DFT results

CrCo2KCl8 [#148]
functional: r2SCAN+U+rVV10
mean spins with what they induce (Co): 3 μB
mean spins with what they induce (Cr): 3 μB

EuPd3 [Pm-3m]
functional: r2SCAN+U
mean spins with what they induce (Eu): 6.88 μB

RuCrCa2O6 [#14]
functional: r²SCAN
mean spins with what they induce (Cr): 2.65 μB
mean spins with what they induce (Ru): 2.65 μB

PdGeRuO6 [#102]
functional: r²SCAN
mean spins with what they induce (Ru): 2 μB

TaFr2At6 [#139]
functional: r2SCAN+rVV10
mean spins with what they induce (Ta): 1 μB

C20H16Cu2N4O21V8 [#2]
functional: r2SCAN+rVV10
mean spins with what they induce (Cu): 1 μB

Sc2VMoO6 [R3]
functional: r2SCAN+U
mean spins with what they induce (V): 2 μB
mean spins with what they induce (Mo): 3 μB